r²SCAN+U gives CoMoO₃(SeO₃)·H₂O (P1̄) a stiffness matrix element C24 of -4.6 GPa, a stiffness matrix element C25 of -5.9 GPa, a stiffness matrix element C26 of -14.0 GPa, a stiffness matrix element C34 of -11.6 GPa, a stiffness matrix element C35 of -11.4 GPa and a stiffness matrix element C36 of -17.6 GPa.

r2SCAN meta-GGA predicts that Ba₉O₂₄Si₆Y₂ (R3̄) has a stiffness matrix element C11 of 149 GPa, a stiffness matrix element C12 of 50.7 GPa, a stiffness matrix element C13 of 42.1 GPa, a stiffness matrix element C33 of 155 GPa, a stiffness matrix element C44 of 44.4 GPa and a stiffness matrix element C14 of -0.8 GPa.

r2SCAN meta-GGA predicts that ZnPt2O6 (P-31m) has a stiffness matrix element C11 of 302 GPa, a stiffness matrix element C12 of 147 GPa, a stiffness matrix element C13 of 113 GPa, a stiffness matrix element C33 of 156 GPa, a stiffness matrix element C44 of 49.9 GPa and a stiffness matrix element C15 of -29.4 GPa.

r2SCAN meta-GGA predicts that Pd₃TaTi₂ (Cmmm) has a stiffness matrix element C44 of 91.7 GPa, a stiffness matrix element C55 of 93.2 GPa and a stiffness matrix element C66 of 83.9 GPa.

r2SCAN meta-GGA gives SC16 GaAs (Pa-3) a stiffness matrix element C11 of 136 GPa, a stiffness matrix element C12 of 34.2 GPa and a stiffness matrix element C44 of 52.0 GPa.

r²SCAN+rVV10 gives C₈H₄K₂O₄ (P2₁/c) a stiffness matrix element C44 of 9.4 GPa, a stiffness matrix element C55 of 16.2 GPa, a stiffness matrix element C66 of 5.7 GPa, a stiffness matrix element C15 of 2.0 GPa, a stiffness matrix element C25 of -2.6 GPa and a stiffness matrix element C35 of -8.3 GPa.

r2SCAN meta-GGA gives AlCr₃S₈Zn₂ (R3̄m) a stiffness matrix element C11 of 167 GPa, a stiffness matrix element C12 of 64.2 GPa, a stiffness matrix element C13 of 55.0 GPa, a stiffness matrix element C33 of 176 GPa, a stiffness matrix element C44 of 43.9 GPa and a stiffness matrix element C14 of 11.3 GPa.

r²SCAN+rVV10 predicts that C₆H₆N₂OS₂ (P2₁) has a stiffness matrix element C46 of 2.8 GPa.

r2SCAN meta-GGA predicts that Ca₂P₄Ru (Pbca) has a stiffness matrix element C44 of 37.7 GPa, a stiffness matrix element C55 of 35.5 GPa and a stiffness matrix element C66 of 63.8 GPa.

r2SCAN meta-GGA gives Fe₈Sc₃Zn (R3m) a stiffness matrix element C11 of 217 GPa, a stiffness matrix element C12 of 79.1 GPa, a stiffness matrix element C13 of 66.5 GPa, a stiffness matrix element C33 of 224 GPa, a stiffness matrix element C44 of 59.7 GPa and a stiffness matrix element C14 of -13.5 GPa.

r2SCAN meta-GGA predicts that Sc₂Zn₂Zr₃ (R3m) has a stiffness matrix element C11 of 155 GPa, a stiffness matrix element C12 of 52.3 GPa, a stiffness matrix element C13 of 45.1 GPa, a stiffness matrix element C33 of 173 GPa, a stiffness matrix element C44 of 36.5 GPa and a stiffness matrix element C14 of 16.4 GPa.

r2SCAN meta-GGA gives Hf2ZrZnN (Cmcm) a stiffness matrix element C44 of 88.6 GPa, a stiffness matrix element C55 of 104 GPa and a stiffness matrix element C66 of 120 GPa.

r²SCAN+U gives MnV4O12 (P1) a stiffness matrix element C24 of 20.2 GPa, a stiffness matrix element C25 of 0.8 GPa, a stiffness matrix element C26 of -6.6 GPa, a stiffness matrix element C34 of -8.2 GPa, a stiffness matrix element C35 of -3.7 GPa and a stiffness matrix element C36 of 3.4 GPa.

r2SCAN meta-GGA gives AgLa₃Rh (Cmcm) a stiffness matrix element C11 of 70.6 GPa, a stiffness matrix element C12 of 35.9 GPa, a stiffness matrix element C13 of 55.9 GPa, a stiffness matrix element C22 of 43.0 GPa, a stiffness matrix element C23 of 31.7 GPa and a stiffness matrix element C33 of 69.8 GPa.

r2SCAN meta-GGA predicts that Pd13Te2 (P-1) has a stiffness matrix element C11 of 189 GPa, a stiffness matrix element C12 of 152 GPa, a stiffness matrix element C13 of 128 GPa, a stiffness matrix element C22 of 193 GPa, a stiffness matrix element C23 of 144 GPa and a stiffness matrix element C33 of 206 GPa.

r2SCAN meta-GGA gives AgCs₂F₄ (Cmce) a stiffness matrix element C11 of 63.1 GPa, a stiffness matrix element C12 of 20.7 GPa, a stiffness matrix element C13 of 20.7 GPa, a stiffness matrix element C22 of 44.9 GPa, a stiffness matrix element C23 of 21.9 GPa and a stiffness matrix element C33 of 44.9 GPa.

r2SCAN meta-GGA predicts that BaF₅Pd (P1̄) has a stiffness matrix element C11 of 63.0 GPa, a stiffness matrix element C12 of 27.7 GPa, a stiffness matrix element C13 of 34.2 GPa, a stiffness matrix element C22 of 79.1 GPa, a stiffness matrix element C23 of 35.9 GPa and a stiffness matrix element C33 of 58.3 GPa.

r2SCAN meta-GGA predicts that AgBaIn (C2/m) has a stiffness matrix element C11 of 43.3 GPa, a stiffness matrix element C12 of 12.7 GPa, a stiffness matrix element C13 of 17.2 GPa, a stiffness matrix element C22 of 70.0 GPa, a stiffness matrix element C23 of 23.1 GPa and a stiffness matrix element C33 of 48.4 GPa.

r2SCAN meta-GGA gives BaO₅Zr₂ (C2/m) a stiffness matrix element C46 of -12.8 GPa.

r2SCAN meta-GGA predicts that AgLa₂Sn (P2₁/m) has a stiffness matrix element C11 of 91.9 GPa, a stiffness matrix element C12 of 35.5 GPa, a stiffness matrix element C13 of 37.0 GPa, a stiffness matrix element C22 of 87.6 GPa, a stiffness matrix element C23 of 41.6 GPa and a stiffness matrix element C33 of 71.3 GPa.

r²SCAN+rVV10 gives C12H12Cu3N8 (P-1) a stiffness matrix element C24 of 2.5 GPa, a stiffness matrix element C25 of 5.9 GPa, a stiffness matrix element C26 of 1.7 GPa, a stiffness matrix element C34 of 9.1 GPa, a stiffness matrix element C35 of 13.8 GPa and a stiffness matrix element C36 of 16.7 GPa.

r2SCAN meta-GGA predicts that Al₅Pd (I4/mcm) has a stiffness matrix element C11 of 183 GPa, a stiffness matrix element C12 of 48.3 GPa, a stiffness matrix element C13 of 56.9 GPa, a stiffness matrix element C33 of 229 GPa, a stiffness matrix element C44 of 45.0 GPa and a stiffness matrix element C66 of 42.7 GPa.

r²SCAN+rVV10 predicts that SiTeTh (I4/mmm) has a stiffness matrix element C11 of 144 GPa, a stiffness matrix element C12 of 46.9 GPa, a stiffness matrix element C13 of 62.3 GPa, a stiffness matrix element C33 of 103 GPa, a stiffness matrix element C44 of 57.8 GPa and a stiffness matrix element C66 of 65.4 GPa.

r2SCAN meta-GGA predicts that Mg8IrCu2 (C2/m) has a stiffness matrix element C46 of 2.1 GPa.

r²SCAN+U gives V4O5F7 (P1) a stiffness matrix element C24 of 1.7 GPa, a stiffness matrix element C25 of 3.4 GPa, a stiffness matrix element C26 of 0.1 GPa, a stiffness matrix element C34 of -9.1 GPa, a stiffness matrix element C35 of -1.7 GPa and a stiffness matrix element C36 of 1.7 GPa.

r2SCAN meta-GGA gives Ge₂Ir₃Sc₃Si (P6̄2m) a stiffness matrix element C11 of 337 GPa, a stiffness matrix element C12 of 116 GPa, a stiffness matrix element C13 of 110 GPa, a stiffness matrix element C33 of 279 GPa and a stiffness matrix element C44 of 103 GPa.

r2SCAN meta-GGA gives Ba₃Pd₂ (R3̄) a stiffness matrix element C15 of 0.6 GPa.

r2SCAN meta-GGA gives NbNiPtRu (Pmmm) a stiffness matrix element C11 of 398 GPa, a stiffness matrix element C12 of 217 GPa, a stiffness matrix element C13 of 190 GPa, a stiffness matrix element C22 of 381 GPa, a stiffness matrix element C23 of 180 GPa and a stiffness matrix element C33 of 401 GPa.

r²SCAN+rVV10 gives InSe₃Si (P3̄1m) a stiffness matrix element C11 of 109 GPa, a stiffness matrix element C12 of 33.9 GPa, a stiffness matrix element C13 of 9.1 GPa, a stiffness matrix element C33 of 32.3 GPa, a stiffness matrix element C44 of 7.6 GPa and a stiffness matrix element C15 of 2.0 GPa.

r2SCAN meta-GGA gives AgSnZnZr (Pmmm) a stiffness matrix element C44 of 60.5 GPa, a stiffness matrix element C55 of 55.1 GPa and a stiffness matrix element C66 of 73.4 GPa.

r2SCAN meta-GGA predicts that Mn₃VZr₂ (P6₃/mmc) has a stiffness matrix element C11 of 198 GPa, a stiffness matrix element C12 of 35.1 GPa, a stiffness matrix element C13 of 25.0 GPa, a stiffness matrix element C33 of 143 GPa and a stiffness matrix element C44 of 45.5 GPa.

r2SCAN meta-GGA predicts that NiRh₃Y₂ (R3̄m) has a stiffness matrix element C11 of 248 GPa, a stiffness matrix element C12 of 120 GPa, a stiffness matrix element C13 of 106 GPa, a stiffness matrix element C33 of 256 GPa, a stiffness matrix element C44 of 46.5 GPa and a stiffness matrix element C14 of 10.5 GPa.